Calculated properties

[r²SCAN] Nb2Ni2Ru (space group P4/mbm): number of electrons in occupied 4d states per Nb atom = 4.3, centre of gravity of the occupied Nb 4d states with respect to the Fermi energy = -2.69 eV, number of electrons in occupied 3d states per Ni atom = 8.7, centre of gravity of the occupied Ni 3d states with respect to the Fermi energy = -2.64 eV, number of electrons in occupied 4d states per Ru atom = 7.3, centre of gravity of the occupied Ru 4d states with respect to the Fermi energy = -2.11 eV